Simulation summary

We ran r²SCAN on SrAgS2O8 (P-1) and found that its maximum phonon frequency is 1205 cm-1, its frequency of the highest longitudinal optical (LO) mode at the Γ point is 1201 cm-1, its centroid of the phonon DOS is 459 cm-1, its Debye temperature θ_D from the average phonon frequency is 880 K, its maximum phonon gap width Δω_max is 324 cm-1 and its E_ZPE is 85.3 meV atom⁻¹.
When Pd3Nb2 (Immm) is calculated with SevenNet-0 (machine-learned potential), the minimum optical phonon frequency ω_min at the Γ point (imaginary modes negative) is 60.54 cm-1.
We ran r2SCAN+rVV10 on La5Bi4Sb (I4/m) and found that its fraction of incident sunlight absorbed by an opaque specimen is 60 %, its VLT (10 nm film) is 36 %, its hyperbolic bandwidth is 0.00 eV and its avg. Im ε_inter for λ from 800 to 2500 nm is 11.
When TiCdGdSbO7 (Imma) is calculated with r2SCAN shifted to the HSE06 gap, the direct absorption onset at α = 1 μm⁻¹ is 4.80 eV, the calculated onset energy in excess of the band gap E_g is 0.32 eV, the direct absorption onset at α = 10 μm⁻¹ is 4.96 eV, the direct absorption coefficient at 589 nm is 0.00 per μm and the photovoltaic efficiency limit of a 0.5 μm film from direct optical transitions is 0.0 %.
When CdAu5Al (P4/mmm) is calculated with PET-OMat-S (machine-learned potential), the minimum optical phonon frequency ω_min at the Γ point (imaginary modes negative) is 50.33 cm-1.
We ran r²SCAN on CoGe7 (Pmn2_1) and found that its enthalpy of formation is 0.02 eV per atom.
We ran r²SCAN on Be2Ho2SiO7 (P-42_1m) (T/K = 600) and found that its κ_L along a is 3.8 W m-1 K-1, its κ_L along b is 3.8 W m-1 K-1 and its κ_ph ∥ c is 4.0 W m-1 K-1.
When substitutional magnesium on the lanthanum site in NbLaCa2O6 (Pc) is calculated with HSE (remark: further charges may be stable), the (+/-) transition level above the valence band is 0.90 eV and the (+/-) transition level below the conduction band is 4.20 eV.
When La8CoRh5 (I-4) is calculated with r²SCAN, the plasma energy is 1.97 eV, the Fermi velocity v_F (rms) is 2.16 ×10⁵ m/s, the λ × ρ_0 is 30.8 ×10⁻¹⁶ Ω m², the ħω_p,min is 1.95 eV, the maximum plasma frequency is 1.98 eV and the resistivity–mean free path product along the best axis is 30.0 ×10⁻¹⁶ Ω m².
When the (10-11) facet of gadolinium oxyfluoride (GdOF) (R-3m) (terminated by F over Gd) is calculated with r²SCAN, the outward relaxation of surface F atoms relative to the slab center is 0.02 angstrom.
Measurements on Mn2CaO4 (orthorhombic, Pbcm) find an ordered moment of 3.6 μB (for Mn, 4.2 K). When Mn2CaO4 (I4_1/a) is calculated with HSE, the max abs(m) in Mn atomic spheres is 3.31 Bohr magnetons.
When Hf3As4 (C2/m) is calculated with r²SCAN, the d_avg (As site to first-shell neighbours) is 2.692 angstrom.
We ran HSE on the ZnGdAsO(102) surface (P4/nmm) (terminated by ZnO over As, from the bulk band edges) and found that its surface ionization energy is 4.32 eV.
We ran HSE on WAlLaO6 (P312) and found that its calculated lowest direct bandgap is 4.655 eV.
We ran HSE on Zn2SeS (P3m1) (temperature: 300) and found that its κ_L along the highest-κ_L direction (BTE, HSE06, 300 K) is 16.95 W m-1 K-1, its directionally averaged lattice thermal conductivity κ_L of the isotopically pure crystal at room temperature from the HSE06 phonon BTE is 17.65 W m-1 K-1, its four-phonon scattering fraction for heat-carrying phonons at room temperature (BTE, HSE06) is 13.3 %, its phonon MFP at 50% of cumulative κ_L at room temperature from the HSE06 Boltzmann transport equation is 235.7 nm, its HSE06 lattice thermal conductivity in the a direction at room temperature from the phonon BTE is 16.95 W m-1 K-1 and its κ_L along b at room temperature (BTE, HSE06) is 16.95 W m-1 K-1.
We ran r²SCAN on GaNi6La2Si (C2/m) and found that its interband ε_2 at 0.5 eV is 72, its interband ε_2 at 0.75 eV is 51, its interband ε_2 at 1 eV is 43, its interband ε_2 at 1.25 eV is 39, its interband ε_2 at 1.5 eV is 30 and its interband ε_2 at 2 eV is 18.
When ZnRu4Hf5 (P4/mmm) is calculated with r²SCAN, the average Bader charge of Hf is 1.51 e, the average Bader charge of Ru is -1.62 e and the average Bader charge of Zn is -1.06 e.
In experiments on NbSb2 (C2/m), the density is 8.22 g/cm³ (monoclinic). When niobium diantimonide (NbSb2) (C2/m) is calculated with HSE, the mass density is 8.33 g/cm³ and the E_hull (compound itself excluded from the hull) is -132 meV atom⁻¹.
We ran r²SCAN on ReTm2Ba3O9 (P-3m1) and found that its atomic volume is 15.0 A^3/atom.
When Pd5CuSe8 (F-43m) is calculated with r²SCAN, the Cu 3d partial density of states at the Fermi level per eV per Cu atom is 0.22, the Pd 4d partial density of states at the Fermi level per eV per Pd atom is 0.46 and the Se 4p partial density of states at the Fermi level per eV per Se atom is 0.46.
We ran GGA-PBEsol on Cu3AuLi4 (Pmm2) and found that its enthalpy of formation is -0.08 eV per atom.
We ran PET-OMAD-S (machine-learned potential) on SnCuY2 (P4/mmm) (constrained to the Y2AgSn lattice) (remark: without LO-TO splitting) and found that its highest phonon wavenumber at q = 0 (without LO–TO splitting) is 181 cm-1.
When electrons in La2SrO4 (Fd-3m) is calculated with r2SCAN + spin-orbit coupling, the Seebeck coefficient (1e+18 cm⁻³ doping, 300 K) is -413 uV/K, the Seebeck coefficient (1e+19 cm⁻³ doping, 300 K) is -224 uV/K, the Seebeck coefficient (1e+20 cm⁻³ doping, 300 K) is -106 uV/K and the Seebeck coefficient (1e+21 cm⁻³ doping, 300 K) is -47 uV/K.
We ran r²SCAN on molybdenum dinitride (MoN2) (P6_3/mmc) (T/K = 600) and found that its κ_L along a is 59 W m-1 K-1, its κ_L along b is 59 W m-1 K-1 and its κ_ph ∥ c is 63 W m-1 K-1.